Calculated properties

- scheelite-type PbWO4 (No. 88): HSEsol unit cell volume 351.6 Å³, number of atoms in the cell 24
- Li2SrThCl8 (P2/m): r2SCAN+rVV10 conventional cell volume (Z = 1) 323.9 Å³